First-principles data

According to DFT-r2SCAN, Pb2Mg6Ge (Immm) has a unit cell volume of 446.4 Å³, a number of formula units Z of 2 and a volume per atom of 24.80 Å³.
At the PET-OMAD-S (machine-learned potential) level, ordered Mg0.5Cd0.5Te (P3m1) shows a volume of the unit cell (8 atoms) of 270.5 Å³.
According to DFT-PBE, AuNi (R-3m) has a volume of the conventional unit cell (hexagonal axes) of 87.96 Å³ and a number of formula units Z of 3.
At the DFT (LDA) level, CdMgSe2 (P3m1) shows a conventional cell volume of 105.5 Å³ and a number of formula units Z of 1.